GaAl4As4Sb [Imm2] was studied in PBEsol, where its lowest optical phonon frequency at Γ (imaginary shown as negative) equals 54.18 cm⁻¹, its coefficient of linear expansion at room temperature averaged over the three principal axes equals 3.632 ppm/°C, its mode-averaged Grüneisen parameter at room temperature equals 0.471, its heat capacity at constant pressure (300 K) equals 225.0 J/(mol K) and its 298.15 K entropy equals 307.9 J/(mol K). Within r²SCAN, intermetallic Ba2PdAl2 [R-3m, rhombohedral] is found to have a ΔE_hull of 19 meV/atom, a cohesive energy Ec of 3.57 eV atom⁻¹, a DOS at EF of 0.64 per eV per atom, a γ_bare of 7.50 mJ/(mol K²) and a ρ of 4.31 g/cc. Within r²SCAN, CaLaPtGe2 [C2/m] is found to have a ΔE_hull of 0.0 meV/atom, a cohesive energy Ec of 4.92 eV atom⁻¹, a DOS at EF of 0.43 per eV per atom, a γ_bare of 5.10 mJ/(mol K²), a ρ of 7.27 g/cc and a formation energy E_f calculated with spin–orbit coupling (SOC) of -1.022 eV atom⁻¹. strontium silver silicide (Sr3Ag2Si4) [C2/m, monoclinic] was studied in r²SCAN, where its ΔE_hull equals 53 meV/atom, its cohesive energy Ec equals 3.76 eV atom⁻¹, its DOS at EF equals 0.41 per eV per atom, its γ_bare equals 8.73 mJ/(mol K²) and its ρ equals 4.47 g/cc. Within r²SCAN, AlB2-type YSi2 is found to have a gravimetric heat capacity (T = 300 K) of 0.506 J g⁻¹ K⁻¹ and an electronic heat capacity of 1.2 J/(mol K). Within r²SCAN, intermetallic Fe2Pd8Au [C2/m, monoclinic] is found to have a ΔE_hull of 7 meV/atom, a cohesive energy Ec of 4.28 eV atom⁻¹, a DOS at EF of 0.62 per eV per atom, a γ_bare of 16.1 mJ/(mol K²), a ρ of 11.82 g/cc and a formation energy E_f calculated with spin–orbit coupling (SOC) of -0.142 eV atom⁻¹. intermetallic Y4RhAl [F-43m, cubic] was studied in r²SCAN, where its phonon contribution to the entropy (T = 50 K) equals 28.2 J/(mol K), its phonon contribution to the entropy (T = 100 K) equals 87.6 J/(mol K), its phonon contribution to the entropy (T = 200 K) equals 175.2 J/(mol K), its phonon contribution to the entropy (T = 298 K) equals 231.6 J/(mol K), its phonon contribution to the entropy (T = 600 K) equals 334.2 J/(mol K) and its phonon contribution to the entropy (T = 1000 K) equals 410.4 J/(mol K). Within r²SCAN, copper scandium aluminum oxide (Cu2ScAlO4) [P-3m1, trigonal] is found to have a phonon contribution to the entropy (T = 50 K) of 13.6 J/(mol K), a phonon contribution to the entropy (T = 100 K) of 43.2 J/(mol K), a phonon contribution to the entropy (T = 200 K) of 103.2 J/(mol K), a phonon contribution to the entropy (T = 298 K) of 156.8 J/(mol K), a phonon contribution to the entropy (T = 600 K) of 276.0 J/(mol K) and a phonon contribution to the entropy (T = 1000 K) of 372.8 J/(mol K). Within r²SCAN, Li4AmAs2 [R-3m] is found to have a ΔE_hull of 8 meV/atom, a cohesive energy Ec of 2.98 eV atom⁻¹, a DOS at EF of 0.17 per eV per atom, a γ_bare of 2.80 mJ/(mol K²), a ρ of 5.46 g/cc and a formation energy E_f calculated with spin–orbit coupling (SOC) of -0.923 eV atom⁻¹. HfPt2Zn [Pmmn] was studied in r²SCAN, where its ΔE_hull equals 0.0 meV/atom, its cohesive energy Ec equals 5.79 eV atom⁻¹, its DOS at EF equals 0.30 per eV per atom, its γ_bare equals 2.88 mJ/(mol K²), its ρ equals 16.49 g/cc and its formation energy E_f calculated with spin–orbit coupling (SOC) equals -0.973 eV atom⁻¹. glassy B0.73H0.27 (2.136 g/cc) was studied in r2SCAN+rVV10 (remark: a learned potential made the glass; the glass is under strong stress; the alloy has partly unmixed), where its phonon entropy at room temperature equals 0.672 k_B per atom and its zero-point vibrational energy (ZPVE) equals 167 meV/atom. Ta2Co [I4/mcm] was studied in PBEsol+DMFT at 600 K with a fixed double counting, where its magnetic-ion character at the poorer band edge in DMFT, set to 0 if gapless or if a wide band determines the gap equals 0.00 % and its electronic heat capacity coefficient by DMFT equals 5.85 mJ/(mol K²).